Simulation summary

L12 ScAl3 [Pm-3m] by PBE+D3 -> volume of the unit cell (Z = 1) 66.40 Å³
trigonal In2AlNSb2 [P3m1] by PET-OMat-S (machine-learned potential) -> volume of the unit cell (6 atoms) 160.4 Å³, volume per atom 26.73 Å³
monoclinic Ca2FeRhO6 [P21/c] by r²SCAN+U -> volume of the unit cell 225.2 Å³, number of formula units Z 2
orthorhombic NaAuGe [Imm2] by DFT-r2SCAN -> volume of the unit cell 241.7 Å³, number of formula units Z 4
hexagonal AgCd(CO3)F [P-6c2] by DFT-r2SCAN -> volume of the unit cell (Z = 2) 185.5 Å³
monoclinic Sr2BiPuO6 [C2/m] by r²SCAN+U -> volume of the unit cell 318.8 Å³, number of atoms in the cell 20
hexagonal ScMoSnN [P-6m2] by DFT-r2SCAN -> volume of the unit cell (8 atoms) 124.2 Å³
triclinic Rb2NbS3 [P-1] by r²SCAN+rVV10 -> volume of the unit cell 377.4 Å³, number of atoms in the cell 12
monoclinic Na5GeAs3 [P21/c] by DFT-r2SCAN -> volume of the unit cell (36 atoms) 837.4 Å³
YScSe2O6F2 [Pm] by DFT-PBEsol -> volume of the unit cell (Z = 1) 183.4 Å³
monoclinic ErZrSbO5 [P2/c] by r²SCAN+rVV10 -> volume of the unit cell (32 atoms) 440.0 Å³
rhombohedral MgHg4Te5 [R3m] by r²SCAN+rVV10 -> volume of the unit cell (hexagonal axes) 1035 Å³, number of formula units Z 3
trigonal ordered Cd0.25Hg0.375Zn0.375Se [P3m1] by optPBE-vdW -> volume of the unit cell (16 atoms) 450.9 Å³
tetragonal TiMoVCrC2 [P4mm] by MACE-MPA-0 (machine-learned potential) -> volume of the unit cell (6 atoms) 67.08 Å³
monoclinic ZnSiP [C2/m] by DFT-r2SCAN -> volume of the unit cell 228.8 Å³, number of formula units Z 4
monoclinic La3RuO4N2 [Pc] by DFT-r2SCAN -> volume of the unit cell (Z = 2) 300.2 Å³
cubic PtTlBi [F-43m] by r²SCAN+rVV10 -> volume of the unit cell (12 atoms) 298.0 Å³
NaNbO2 [R3m] by vdW-DF-cx -> volume of the unit cell (hexagonal axes) 133.0 Å³, number of formula units Z 3
B1 HfN by DFT-PBEsol -> volume of the unit cell (8 atoms) 91.24 Å³
tetragonal AuAg2In [I-4m2] by DFT-r2SCAN -> volume of the unit cell 146.7 Å³, number of formula units Z 2
tetragonal Hg2BrCl [I4mm] by r²SCAN+rVV10 -> volume of the unit cell 227.3 Å³, number of formula units Z 2
Fe4Ni5Pt3 [Cmm2] by DFT-r2SCAN -> volume of the unit cell (24 atoms) 297.1 Å³
rhombohedral Au2O3Br [R-3m] by SevenNet-0 (machine-learned potential) -> volume of the unit cell (hexagonal axes) 601.4 Å³, number of formula units Z 6
RhSbSe [Pmn21] by r²SCAN+D4 -> volume of the unit cell 123.3 Å³, number of formula units Z 2